DFT results

Ti5O4N3 (C2/m) was studied in r2SCAN, from the optical spectrum, where its intraband plasma frequency equals 3.72 eV.
Within r2SCAN, from the optical spectrum, LuPtSn (F4̄3m) is found to have an intraband plasma frequency of 4.45 eV.
ScTiN₂ (R3̄m) was studied in r2SCAN, from the optical spectrum, where its intraband plasma frequency equals 5.74 eV.
Y5Se5S2 (C2/m) was studied in r2SCAN+rVV10, from the optical spectrum, where its intraband plasma frequency equals 2.06 eV.
TmTa₂B₆ (P6/mmm) was studied in r2SCAN, from the optical spectrum, where its intraband plasma frequency equals 6.41 eV.
Within r2SCAN, from the optical spectrum, TaRhGe (Pnma) is found to have an intraband plasma frequency of 1.55 eV.
Within r2SCAN, from the optical spectrum, Lu₂Sc₄SiS₅ (C2/m) is found to have an intraband plasma frequency of 4.68 eV.
Hf9W4S (P63/mmc) was studied in r2SCAN, from the optical spectrum, where its intraband plasma frequency equals 2.09 eV.
Within r2SCAN, from the optical spectrum, Ca₃YO₄ (I4/mmm) is found to have an intraband plasma frequency of 4.11 eV.